* SrUO4 in R-3m: N12 enthalpy of formation -3.15 eV atom⁻¹ [measured: formation enthalpy = -469.6 kcal/mol (α, 298 K, solution calorimetry)]
* HoB2C2 in P4/mbm: DFT-HSE06 Seebeck coefficient at zero doping and T = 300 K -5 μV/K, Seebeck coefficient at zero doping and T = 600 K -9 μV/K, Seebeck coefficient at zero doping and T = 900 K -12 μV/K
* HfZr2S6 in R-3, Nb-for-Hf substitution (Nb_Hf), 1/4 substitution: PET-MAD-S 1.6+D3(BJ) (machine-learned potential) substitutional energy 2.06 eV
* BeB2C2 in Pnnm: DFT-HSE06 calculated band gap Eg 2.21 eV
* Rb2HgF4 in I4/mmm: DFT-r2SCAN principal EFG component Vzz at the Rb site -3.08 ×10²¹ V/m², quadrupole asymmetry parameter for rubidium 0.00, Rb quadrupolar coupling magnitude 9.96 MHz, Rb NQR frequency ν_NQR (highest line) 4.98 MHz
* Li2SrSnSe4 in I-42m, (100) surface, 10.5 Å film: PBEsol+D3(BJ) surface ionization potential (IP) 6.07 eV
* ZnGa2Se4 in P-42m, at 300 kelvin: DFT-r2SCAN frequency ω at which the normalized cumulative κL reaches 50% 48 cm^-1, frequency ω at which the normalized cumulative κL reaches 90% 92 cm^-1
* VGaF6 in R-3, +1.5% isotropic strain within the (0001) plane: SevenNet-l3i5 (machine-learned potential) lowest zone-center optical phonon frequency (negative if imaginary) 46.70 cm^-1
* La3MnO7 in Cmcm: DFT-r2SCAN K0 123 GPa
* Zn2Ti2SnO7 in Cmcm: DFT-r2SCAN shear elastic modulus 32.1 GPa, elastic modulus (E) 83.0 GPa, Poisson's ratio 0.29, volumetric mass density 4.65 g/cc, bulk modulus 56.7 GPa, universal anisotropy index A^U 1.5
* delafossite CuFeO2 in R-3m: PBE+D3 enthalpy of formation -0.87 eV atom⁻¹ [measured: formation enthalpy = -127.3 kcal/mol (single crystal, 298 K)]
* Ca3Ag4In4 in Immm: DFT-r2SCAN R(450 nm) 60 %, R(550 nm) 60 %, R(633 nm) 59 %, R(650 nm) 59 %